Q: What does r²SCAN with HSE06 band edges give for V_{O} in zincospiroffite (Zn2Te3O8) (site 8f at 0.08 0.09 0.35, in the growth that favours it most) (remark: further charges may be stable)?
A: The formation energy with Fermi level at valence band top (charge +2) is -3.03 eV, the formation energy with Fermi level at valence band top (charge +1) is -0.64 eV and the formation energy with Fermi level at valence band top (charge 0) is 1.33 eV.

Q: What does r²SCAN with HSE06 band edges give for Zr on Sc's site in Sr2BiScO6 [P21/c] (in the growth that favours it most)?
A: The formation energy with Fermi level at valence band top (charge +1) is -2.10 eV.

Q: What does r²SCAN with HSE06 band edges give for Zr vacancy in Sr2Zr3O8 [C2/m] (site 4h at 0 0.26 0.5, in the growth that favours it most) (remark: further charges may be stable)?
A: The formation energy with Fermi level at valence band top (charge +3) is 2.10 eV, the formation energy with Fermi level at valence band top (charge +2) is 3.01 eV, the formation energy with Fermi level at valence band top (charge +1) is 4.24 eV, the formation energy with Fermi level at valence band top (charge 0) is 5.79 eV and the formation energy with Fermi level at valence band top (charge -1) is 7.29 eV.

Task: estimate the r²SCAN+rVV10 with HSE06 band edges result for Li_{Hg} in CdHgTeSe [R3m, No. 160] (in the growth that favours it most).
Answer: formation energy with Fermi level at valence band top (charge 0) 0.48 eV and formation energy with Fermi level at valence band top (charge -1) 0.51 eV

Q: What does r²SCAN with HSE06 band edges give for Al_{Ti} in Ti2La2SiO9 [C2/m, No. 12] (site 4g at 0 0.24 0, in the growth that favours it most)?
A: The formation energy with Fermi level at valence band top (charge +1) is 1.03 eV and the formation energy with Fermi level at valence band top (charge -1) is 2.14 eV.

Q: What does r²SCAN with HSE06 band edges give for Cu_{Ag} in CuAg2AsO4 [P1, No. 1] (site 1a at 0 0 0, in the growth that favours it most)?
A: The formation energy with Fermi level at valence band top (charge 0) is 0.76 eV.

Q: What does r²SCAN with HSE06 band edges give for Ni on Zn's site in Hg2ZnS3 [Cmc21] (in the growth that favours it most) (remark: further charges may be stable)?
A: The formation energy with Fermi level at valence band top (charge +4) is 0.86 eV, the formation energy with Fermi level at valence band top (charge +3) is 0.74 eV, the formation energy with Fermi level at valence band top (charge +2) is 0.17 eV, the formation energy with Fermi level at valence band top (charge +1) is -0.11 eV, the formation energy with Fermi level at valence band top (charge 0) is 0.28 eV and the formation energy with Fermi level at valence band top (charge -1) is 1.88 eV.

Task: estimate the r²SCAN+rVV10 with HSE06 band edges result for H_{As} in zincblende InAs (in the growth that favours it most) (remark: further charges may be stable).
Answer: formation energy with Fermi level at valence band top (charge +2) 2.01 eV, formation energy with Fermi level at valence band top (charge 0) 2.64 eV and formation energy with Fermi level at valence band top (charge -1) 3.52 eV